{"formula": "triclinic Fe9Ti7O24 (iron titanium oxide)", "sg": "No. 1", "xc": "r2SCAN+U", "electron DOS effective mass [mₑ]": 7.3, "effective density of states for electrons at room temperature [cm⁻³]": 5e+20, "energy separation to the next conduction band of the same spin [eV]": 0.07, "opposite-spin CB edge relative to the overall CB minimum [eV]": 0.40, "DOS effective mass m*_DOS (holes) [mₑ]": 11, "VB effective density of states at room temperature [cm⁻³]": 9.3e+20}
{"formula": "triclinic BaC2O4", "sg": "No. 2", "xc": "r2SCAN meta-GGA", "electron DOS effective mass [mₑ]": 5.6, "effective density of states for electrons at room temperature [cm⁻³]": 3.3e+20, "energy of the next conduction band above the lowest one [eV]": 0.22, "mh* [mₑ]": 2.6, "DOS effective mass m*_DOS (holes) [mₑ]": 4.4, "VB effective density of states at room temperature [cm⁻³]": 2.3e+20}
{"formula": "C31H26N2O4S2", "sg": "P1", "xc": "r2SCAN+rVV10", "electron DOS effective mass [mₑ]": 7.9, "effective density of states for electrons at room temperature [cm⁻³]": 5.6e+20, "energy of the next conduction band above the lowest one [eV]": 0.74, "mh* [mₑ]": 37, "DOS effective mass m*_DOS (holes) [mₑ]": 12, "VB effective density of states at room temperature [cm⁻³]": 1.1e+21}
{"formula": "monoclinic C4H4O4", "sg": "No. 7", "xc": "r2SCAN+rVV10", "electron DOS effective mass [mₑ]": 3.6, "effective density of states for electrons at room temperature [cm⁻³]": 1.7e+20, "energy of the next conduction band above the lowest one [eV]": 0.08, "mh* [mₑ]": 2.2, "DOS effective mass m*_DOS (holes) [mₑ]": 4.9, "VB effective density of states at room temperature [cm⁻³]": 2.7e+20}
{"formula": "trigonal Ag2InAlO4 (silver indium aluminum oxide)", "sg": "No. 164", "xc": "r2SCAN meta-GGA", "electron DOS effective mass [mₑ]": 0.40, "effective density of states for electrons at room temperature [cm⁻³]": 6.3e+18, "energy of the next conduction band above the lowest one [eV]": 1.86, "mh* [mₑ]": 2.0, "DOS effective mass m*_DOS (holes) [mₑ]": 14, "VB effective density of states at room temperature [cm⁻³]": 1.2e+21}
{"formula": "C24H12B2N4S4", "sg": "P-1", "xc": "r2SCAN+rVV10", "electron DOS effective mass [mₑ]": 5.2, "effective density of states for electrons at room temperature [cm⁻³]": 3e+20, "energy of the next conduction band above the lowest one [eV]": 2.11, "mh* [mₑ]": 2.7, "DOS effective mass m*_DOS (holes) [mₑ]": 5.3, "VB effective density of states at room temperature [cm⁻³]": 3.1e+20}
{"formula": "triclinic C15H15ClN4O4", "sg": "No. 2", "xc": "r2SCAN+rVV10", "electron DOS effective mass [mₑ]": 11, "effective density of states for electrons at room temperature [cm⁻³]": 8.9e+20, "energy of the next conduction band above the lowest one [eV]": 0.13, "mh* [mₑ]": 21, "DOS effective mass m*_DOS (holes) [mₑ]": 9.8, "VB effective density of states at room temperature [cm⁻³]": 7.7e+20}
{"formula": "orthorhombic LaInPo2", "sg": "No. 38", "xc": "r2SCAN+rVV10", "electron DOS effective mass [mₑ]": 1.1, "effective density of states for electrons at room temperature [cm⁻³]": 2.8e+19, "energy of the next conduction band above the lowest one [eV]": 0.40, "mh* [mₑ]": 0.20, "DOS effective mass m*_DOS (holes) [mₑ]": 0.47, "VB effective density of states at room temperature [cm⁻³]": 8.1e+18}
{"formula": "monoclinic CuSnF6 (copper tin fluoride)", "sg": "No. 15", "xc": "r2SCAN meta-GGA", "electron DOS effective mass [mₑ]": 5.0, "effective density of states for electrons at room temperature [cm⁻³]": 2.8e+20, "energy separation to the next conduction band of the same spin [eV]": 0.01, "opposite-spin CB edge relative to the overall CB minimum [eV]": 1.89, "mh* [mₑ]": 8.9, "DOS effective mass m*_DOS (holes) [mₑ]": 5.1}
{"formula": "AcBiPa2O8", "sg": "Pmmm", "xc": "r2SCAN meta-GGA", "electron DOS effective mass [mₑ]": 1.4, "effective density of states for electrons at room temperature [cm⁻³]": 4.4e+19, "energy of the next conduction band above the lowest one [eV]": 0.29, "mh* [mₑ]": 0.89, "DOS effective mass m*_DOS (holes) [mₑ]": 0.95, "VB effective density of states at room temperature [cm⁻³]": 2.3e+19}
{"formula": "trigonal FrLu3F10 (francium lutetium fluoride)", "sg": "No. 156", "xc": "r2SCAN meta-GGA", "electron DOS effective mass [mₑ]": 0.50, "effective density of states for electrons at room temperature [cm⁻³]": 8.9e+18, "energy of the next conduction band above the lowest one [eV]": 1.32, "mh* [mₑ]": 6.4, "DOS effective mass m*_DOS (holes) [mₑ]": 14, "VB effective density of states at room temperature [cm⁻³]": 1.3e+21}
{"formula": "Ca3BCNBr2", "sg": "Pnma", "xc": "r2SCAN meta-GGA", "electron DOS effective mass [mₑ]": 1.1, "effective density of states for electrons at room temperature [cm⁻³]": 2.9e+19, "energy of the next conduction band above the lowest one [eV]": 0.00, "mh* [mₑ]": 3.0, "DOS effective mass m*_DOS (holes) [mₑ]": 3.7, "VB effective density of states at room temperature [cm⁻³]": 1.8e+20}
{"formula": "orthorhombic RbPbRhF6 (rubidium lead rhodium fluoride)", "sg": "No. 74", "xc": "r2SCAN meta-GGA", "electron DOS effective mass [mₑ]": 8.6, "effective density of states for electrons at room temperature [cm⁻³]": 6.4e+20, "energy of the next conduction band above the lowest one [eV]": 1.07, "mh* [mₑ]": 2.4, "DOS effective mass m*_DOS (holes) [mₑ]": 2.2, "VB effective density of states at room temperature [cm⁻³]": 8.3e+19}
{"formula": "CoGaIO6", "sg": "P-31c", "xc": "r2SCAN meta-GGA", "electron DOS effective mass [mₑ]": 0.42, "effective density of states for electrons at room temperature [cm⁻³]": 6.7e+18, "energy separation to the next conduction band of the same spin [eV]": 0.63, "mh* [mₑ]": 14, "DOS effective mass m*_DOS (holes) [mₑ]": 33, "VB effective density of states at room temperature [cm⁻³]": 4.7e+21}
{"formula": "TiH2I3", "sg": "P63/mmc", "xc": "r2SCAN+U+rVV10", "electron DOS effective mass [mₑ]": 7.9, "effective density of states for electrons at room temperature [cm⁻³]": 5.6e+20, "energy separation to the next conduction band of the same spin [eV]": 0.00, "mh* [mₑ]": 3.1, "DOS effective mass m*_DOS (holes) [mₑ]": 4.7, "VB effective density of states at room temperature [cm⁻³]": 2.5e+20}
{"formula": "LuPO4", "sg": "I41/a", "xc": "r2SCAN meta-GGA", "electron DOS effective mass [mₑ]": 5.1, "effective density of states for electrons at room temperature [cm⁻³]": 2.9e+20, "energy of the next conduction band above the lowest one [eV]": 0.21, "mh* [mₑ]": 6.4, "DOS effective mass m*_DOS (holes) [mₑ]": 17, "VB effective density of states at room temperature [cm⁻³]": 1.7e+21}
{"formula": "tetragonal GaTiVO6 (gallium titanium vanadium oxide)", "sg": "No. 102", "xc": "r2SCAN meta-GGA", "electron DOS effective mass [mₑ]": 2.5, "effective density of states for electrons at room temperature [cm⁻³]": 1e+20, "energy of the next conduction band above the lowest one [eV]": 0.08, "mh* [mₑ]": 2.0, "DOS effective mass m*_DOS (holes) [mₑ]": 2.0, "VB effective density of states at room temperature [cm⁻³]": 7.2e+19}
{"formula": "Na2BaCaBr6", "sg": "R3", "xc": "r2SCAN+rVV10", "electron DOS effective mass [mₑ]": 0.37, "effective density of states for electrons at room temperature [cm⁻³]": 5.6e+18, "energy of the next conduction band above the lowest one [eV]": 0.88, "mh* [mₑ]": 6.1, "DOS effective mass m*_DOS (holes) [mₑ]": 5.8, "VB effective density of states at room temperature [cm⁻³]": 3.5e+20}
{"formula": "tetragonal Li6Si2O7", "sg": "No. 113", "xc": "r2SCAN meta-GGA", "electron DOS effective mass [mₑ]": 0.65, "effective density of states for electrons at room temperature [cm⁻³]": 1.3e+19, "energy of the next conduction band above the lowest one [eV]": 2.08, "mh* [mₑ]": 9.0, "DOS effective mass m*_DOS (holes) [mₑ]": 13, "VB effective density of states at room temperature [cm⁻³]": 1.1e+21}
{"formula": "cubic Li6CaI8 (lithium calcium iodide)", "sg": "No. 225", "xc": "r2SCAN+rVV10", "electron DOS effective mass [mₑ]": 2.2, "effective density of states for electrons at room temperature [cm⁻³]": 8e+19, "energy of the next conduction band above the lowest one [eV]": 0.00, "mh* [mₑ]": 1.2, "DOS effective mass m*_DOS (holes) [mₑ]": 4.4, "VB effective density of states at room temperature [cm⁻³]": 2.3e+20}
{"formula": "Rb2CuMnSe4", "sg": "Fddd", "xc": "r2SCAN+rVV10", "electron DOS effective mass [mₑ]": 1.4, "effective density of states for electrons at room temperature [cm⁻³]": 4.1e+19, "energy separation to the next conduction band of the same spin [eV]": 0.00, "opposite-spin CB edge relative to the overall CB minimum [eV]": 1.36, "mh* [mₑ]": 1.5, "DOS effective mass m*_DOS (holes) [mₑ]": 3.5}
{"formula": "monoclinic KPb2YBr8 (potassium lead yttrium bromide)", "sg": "No. 10", "xc": "r2SCAN+rVV10", "electron DOS effective mass [mₑ]": 1.1, "effective density of states for electrons at room temperature [cm⁻³]": 3.1e+19, "energy of the next conduction band above the lowest one [eV]": 0.13, "mh* [mₑ]": 1.6, "DOS effective mass m*_DOS (holes) [mₑ]": 2.5, "VB effective density of states at room temperature [cm⁻³]": 9.7e+19}
{"formula": "monoclinic SrFePuO5 (strontium iron plutonium oxide)", "sg": "No. 15", "xc": "r2SCAN+U", "electron DOS effective mass [mₑ]": 24, "effective density of states for electrons at room temperature [cm⁻³]": 3e+21, "energy separation to the next conduction band of the same spin [eV]": 0.00, "mh* [mₑ]": 4.4, "DOS effective mass m*_DOS (holes) [mₑ]": 5.2, "VB effective density of states at room temperature [cm⁻³]": 3e+20}
{"formula": "tetragonal DyAgSe2 (dysprosium silver selenide)", "sg": "No. 109", "xc": "r2SCAN meta-GGA", "electron DOS effective mass [mₑ]": 0.23, "effective density of states for electrons at room temperature [cm⁻³]": 2.8e+18, "energy of the next conduction band above the lowest one [eV]": 0.25, "mh* [mₑ]": 0.49, "DOS effective mass m*_DOS (holes) [mₑ]": 1.6, "VB effective density of states at room temperature [cm⁻³]": 5.3e+19}
{"formula": "triclinic La4Cu6MnS10 (lanthanum copper manganese sulfide)", "sg": "No. 2", "xc": "r2SCAN meta-GGA", "electron DOS effective mass [mₑ]": 7.0, "effective density of states for electrons at room temperature [cm⁻³]": 4.6e+20, "energy separation to the next conduction band of the same spin [eV]": 0.01, "mh* [mₑ]": 1.7, "DOS effective mass m*_DOS (holes) [mₑ]": 1.7, "VB effective density of states at room temperature [cm⁻³]": 5.7e+19}
{"formula": "RaU(PO4)2", "sg": "C2/c", "xc": "r2SCAN+U", "electron DOS effective mass [mₑ]": 20, "effective density of states for electrons at room temperature [cm⁻³]": 2.3e+21, "energy separation to the next conduction band of the same spin [eV]": 0.00, "opposite-spin CB edge relative to the overall CB minimum [eV]": 1.03, "mh* [mₑ]": 21, "DOS effective mass m*_DOS (holes) [mₑ]": 9.0}
{"formula": "rhombohedral CePaO4 (cerium protactinium oxide)", "sg": "No. 166", "xc": "r2SCAN meta-GGA", "electron DOS effective mass [mₑ]": 15, "effective density of states for electrons at room temperature [cm⁻³]": 1.4e+21, "energy separation to the next conduction band of the same spin [eV]": 0.00, "mh* [mₑ]": 24, "DOS effective mass m*_DOS (holes) [mₑ]": 23, "VB effective density of states at room temperature [cm⁻³]": 2.7e+21}
{"formula": "hexagonal BaFe12O19 (barium iron oxide)", "sg": "No. 194", "xc": "r2SCAN+U", "electron DOS effective mass [mₑ]": 2.4, "effective density of states for electrons at room temperature [cm⁻³]": 9.6e+19, "energy separation to the next conduction band of the same spin [eV]": 0.00, "opposite-spin CB edge relative to the overall CB minimum [eV]": 0.33, "mh* [mₑ]": 3.0, "DOS effective mass m*_DOS (holes) [mₑ]": 3.8}
{"formula": "triclinic C17H14Cu2I2NP", "sg": "No. 2", "xc": "r2SCAN+rVV10", "electron DOS effective mass [mₑ]": 3.7, "effective density of states for electrons at room temperature [cm⁻³]": 1.8e+20, "energy of the next conduction band above the lowest one [eV]": 0.13, "mh* [mₑ]": 7.9, "DOS effective mass m*_DOS (holes) [mₑ]": 8.8, "VB effective density of states at room temperature [cm⁻³]": 6.5e+20}
{"formula": "MnGa2Br6Cl2", "sg": "C2/m", "xc": "r2SCAN+U+rVV10", "electron DOS effective mass [mₑ]": 0.53, "effective density of states for electrons at room temperature [cm⁻³]": 9.6e+18, "energy separation to the next conduction band of the same spin [eV]": 0.43, "mh* [mₑ]": 7.5, "DOS effective mass m*_DOS (holes) [mₑ]": 5.5, "VB effective density of states at room temperature [cm⁻³]": 3.2e+20}
{"formula": "orthorhombic InNbO4 (indium niobium oxide)", "sg": "No. 63", "xc": "r2SCAN meta-GGA", "electron DOS effective mass [mₑ]": 1.1, "effective density of states for electrons at room temperature [cm⁻³]": 2.9e+19, "energy of the next conduction band above the lowest one [eV]": 1.13, "mh* [mₑ]": 1.4, "DOS effective mass m*_DOS (holes) [mₑ]": 1.6, "VB effective density of states at room temperature [cm⁻³]": 5.1e+19}
{"formula": "monoclinic K2RuF5 (potassium ruthenium fluoride)", "sg": "No. 12", "xc": "r2SCAN meta-GGA", "electron DOS effective mass [mₑ]": 32, "effective density of states for electrons at room temperature [cm⁻³]": 4.6e+21, "energy separation to the next conduction band of the same spin [eV]": 0.95, "mh* [mₑ]": 28, "DOS effective mass m*_DOS (holes) [mₑ]": 17, "VB effective density of states at room temperature [cm⁻³]": 1.7e+21}